{"compound": "manganese molybdenum fluoride MnMoF₆", "space_group": "R3̄", "method": "PET-OMat-S (machine-learned potential)", "bulk modulus [GPa]": 14}